Simulation summary

[r2SCAN] Y2Pt4P3 [I-4m2, tetragonal]: energy above the convex hull = 34 meV/atom, cohesive energy = 5.76 eV/atom, DOS at EF = 0.25 per eV per atom, Sommerfeld parameter γ from the bare DOS at EF = 5.40 mJ/(mol K²), mass per unit volume = 10.96 g cm⁻³, formation energy per atom including spin-orbit coupling = -1.169 eV/atom
[r2SCAN] Hf3ZrAl2 [Fmm2, orthorhombic]: energy above the convex hull = 53 meV/atom, cohesive energy = 5.65 eV/atom, DOS at EF = 0.89 per eV per atom, Sommerfeld parameter γ from the bare DOS at EF = 12.54 mJ/(mol K²), mass per unit volume = 9.22 g cm⁻³, formation energy per atom including spin-orbit coupling = -0.321 eV/atom
[r2SCAN] ScMn7Fe5 [Cm]: energy above the convex hull = 69 meV/atom, cohesive energy = 3.81 eV/atom, DOS at EF = 0.59 per eV per atom, Sommerfeld parameter γ from the bare DOS at EF = 18.2 mJ/(mol K²), mass per unit volume = 6.55 g cm⁻³
[r2SCAN] Ba2Sr6Ag [Fm-3m, cubic]: energy above the convex hull = 13 meV/atom, cohesive energy = 2.03 eV/atom, DOS at EF = 1.09 per eV per atom, Sommerfeld parameter γ from the bare DOS at EF = 23.22 mJ/(mol K²), mass per unit volume = 3.03 g cm⁻³